| formula | symmetry | system | theory | remark | result | lab value |
|---|---|---|---|---|---|---|
| As$_2$Cd | I4$_1$22 | start: r²SCAN | G0W0@r²SCAN | - | least direct gap by G0W0 from r2SCAN 1.44 eV; excess of the least direct gap over the band gap by G0W0 from r2SCAN 0.60 eV | - |
| Sc2TiO5 | Cmcm | - | DFT-r2SCAN | - | density 3.62 g/cm³; cohesive energy 7.02 eV/atom | - |
| tetragonal Ba$_2$Cu$_3$O$_6$Y | - | - | DFT-r2SCAN | - | lattice constant a 3.848 Å; lattice constant c 11.92 Å; density 6.116 g/cm³; mean distance to the nearest neighbour 2.078 Å | a = 3.852, c = 11.804 Å (tetragonal, ceramic, 298 K, neutron powder diffraction), density 6.19 g/cm³ (tetragonal oxygen-defect perovskite, single crystal, X-ray density from cell, single-crystal X-ray diffraction) |
| HfO$_4$Si | I4$_1$/amd | N$_{\mathrm{O}}$-H$_{\mathrm{i}}$ | DFT-r2SCAN | N_O–H_i(-2) is lower with its parts further apart | binding energy (positive if they attract) (N_O(-1) + H_i(-1) → N_O–H_i(-2)) -0.47 eV | - |
| Au$_2$GdKSb$_2$ | P$\bar{3}$m1 | - | r²SCAN+rVV10 | - | magnetic moment 1.19 μB per atom | - |
| F$_8$Nb$_2$O | P2/c | hole trapped by its own lattice distortion | r²SCAN+rVV10 | - | trapping energy 1.63 eV; level above valence band 4.39 eV; distortion energy 2.76 eV | - |
| Ag$_8$Cu | C2/m | - | DFT-r2SCAN | - | mean Bader charge (Cu) 0.11 e; mean Bader charge (Ag) -0.01 e | - |
| Be$_2$Ni$_3$Zn$_2$ | I4/mmm | - | DFT-r2SCAN | - | bulk modulus 158 GPa | - |
| Fe$_4$PdZr | F$\bar{4}$3m | - | DFT-r2SCAN | - | interband ε2 (0.5 eV) 50; interband ε2 (0.75 eV) 56; interband ε2 (1 eV) 57; interband ε2 (1.25 eV) 45; interband ε2 (1.5 eV) 41; interband ε2 (2 eV) 27 | - |
| Al$_2$LiTi$_3$ | Cmmm | - | DFT-HSE06 | - | theoretical band gap 0.00 eV | - |
| Ta2GaC MAX phase | P63/mmc | +2% biaxial strain in the (0001) plane | DFT-PBEsol | - | density of states within about 0.2 eV of the Fermi level 0.406 states/eV per atom; energy relative to the unstrained cell 9.470 meV/atom; mean in-plane stress, positive in tension 5.518 GPa | - |
| HfRh$_4$Si$_2$ | Pnma | - | DFT-r2SCAN | - | states at the Fermi level per eV per atom of its element (Hf 5d) 0.58; states at the Fermi level per eV per atom of its element (Rh 4d) 0.42; states at the Fermi level per eV per atom of its element (Si 3p) 0.20 | - |
| NiAgSn8 | C222 | - | DFT-HSE06 | - | density of states within about 0.2 eV of the Fermi level 0.347 states/eV per atom | - |
| (11$\bar{2}$0) FNSi surface | R3m | - | r²SCAN+rVV10 | - | surface energy 1.13 J/m² | - |
| Au$_6$CaIn | Pm$\bar{3}$ | - | DFT-r2SCAN | - | field gradient Vzz (Ca) 0.00 ×10²¹ V/m²; field gradient Vzz (In) 0.00 ×10²¹ V/m² | - |
| Fe2CoRuSb8 | P2/m | 121Sb Mössbauer spectrum | DFT-r2SCAN | - | mean isomer shift against InSb -0.30 mm/s | - |
| FeHf$_2$P | P2$_1$/m | - | DFT-r2SCAN | - | mean spins with what they induce (Fe) 1.56 μB | - |
| O$_3$SbY$_3$ | C2/m | - | HSE06 + spin-orbit coupling | - | undoped Seebeck coefficient with scattering by density of states (600 K) 828 μV/K; undoped Seebeck coefficient with scattering by density of states (900 K) 576 μV/K | - |
| IrSbTe | P2$_1$3 | at 600 K | DFT-r2SCAN | - | cubic forces at classical thermal displacements percent of harmonic 17; four phonon percent of heat carrying phonons scattering 8; tunnelling percent of conductivity 1 | - |
| (10$\bar{1}$) Ca$_2$O$_6$ScTa surface | P2$_1$/m | terminated by CaO$_2$ over Ca | DFT-r2SCAN | - | surface energy 1.15 J/m² | - |
| BiBr$_2$Cl | C2/m | - | r²SCAN+rVV10 | - | mean Bader charge (Bi) 1.59 e; mean Bader charge (Br) -0.50 e; mean Bader charge (Cl) -0.59 e | - |
| CrO$_4$Ta | Pbcn | - | r²SCAN+U | - | formation energy -2.79 eV per atom | - |
| diamond(100)/Nb$_3$Au interface | - | - | r²SCAN with HSE06 band edges | this method failed its lab check | electron barrier 3.79 eV; hole barrier 1.50 eV | - |
| Im-3m Cs(110) on F-43m BP(110) | - | - | r²SCAN+rVV10 | - | shortest distance across 3.22 Å; interface dipole -2.67 eV | - |